Simulation summary

| crystal | space group | theory | result |
|---|---|---|---|
| Y6IrGe2 | P-62m | DFT-r2SCAN | mean Y Bader volume 18.6 Å³; mean Ir Bader volume 41.9 Å³; mean Ge Bader volume 37.5 Å³ |
| cubic La4P3 | I-43d, #220 | r2SCAN+rVV10 | mean La Bader volume 23.2 Å³; mean P Bader volume 29.5 Å³ |
| tetragonal CuRu2Lu3 | P4/mmm, #123 | DFT-r2SCAN | mean Lu Bader volume 14.4 Å³; mean Ru Bader volume 23.6 Å³; mean Cu Bader volume 21.0 Å³ |
| orthorhombic Rh3ZrMg3 | Cmmm, #65 | DFT-r2SCAN | mean Mg Bader volume 6.8 Å³; mean Zr Bader volume 15.9 Å³; mean Rh Bader volume 29.0 Å³ |
| tetragonal U2BaNa2O7 | I4/mmm, #139 | r2SCAN+U | mean Na Bader volume 8.9 Å³; mean Ba Bader volume 23.2 Å³; mean U Bader volume 15.8 Å³; mean O Bader volume 16.9 Å³ |
| triclinic AgV2P4O14 | P-1, #2 | r2SCAN+U | mean Ag Bader volume 21.7 Å³; mean V Bader volume 7.3 Å³; mean P Bader volume 2.8 Å³; mean O Bader volume 14.9 Å³ |
| triclinic PuAgLi2Cl8 | P-1, #2 | r2SCAN+U | mean Li Bader volume 3.9 Å³; mean Ag Bader volume 17.5 Å³; mean Pu Bader volume 17.9 Å³; mean Cl Bader volume 32.4 Å³ |
| SrRu2Ga2C | P4/mmm | DFT-r2SCAN | mean Sr Bader volume 17.3 Å³; mean Ru Bader volume 17.0 Å³; mean Ga Bader volume 17.6 Å³; mean C Bader volume 10.3 Å³ |
| orthorhombic VInO4 | Pnc2, #30 | DFT-r2SCAN | mean In Bader volume 11.6 Å³; mean V Bader volume 6.6 Å³; mean O Bader volume 12.5 Å³ |
| monoclinic NpSr2K3O6 | C2/m, #12 | r2SCAN+U | mean K Bader volume 19.7 Å³; mean Sr Bader volume 17.2 Å³; mean Np Bader volume 15.5 Å³; mean O Bader volume 16.9 Å³ |
| Lu2MnSe4 | Fd-3m | r2SCAN+rVV10 | mean Lu Bader volume 14.4 Å³; mean Mn Bader volume 15.8 Å³; mean Se Bader volume 34.6 Å³ |
| tetragonal Bi2MnSr | I4/mmm, #139 | r2SCAN+rVV10 | mean Sr Bader volume 20.9 Å³; mean Mn Bader volume 17.5 Å³; mean Bi Bader volume 40.6 Å³ |
| monoclinic MnAg2F8 | C2/m, #12 | r2SCAN+U | mean Ag Bader volume 15.5 Å³; mean Mn Bader volume 6.2 Å³; mean F Bader volume 13.4 Å³ |
| tetragonal CuAg3S2 | I4_1/a, #88 | DFT-r2SCAN | mean Ag Bader volume 19.3 Å³; mean Cu Bader volume 14.2 Å³; mean S Bader volume 21.6 Å³ |
| orthorhombic Ru4V3Ge | Pmmm, #47 | DFT-r2SCAN | mean V Bader volume 9.3 Å³; mean Ru Bader volume 16.8 Å³; mean Ge Bader volume 12.3 Å³ |
| tetragonal Pt2RhW | I-4m2, #119 | DFT-r2SCAN | mean W Bader volume 12.9 Å³; mean Rh Bader volume 14.1 Å³; mean Pt Bader volume 16.2 Å³ |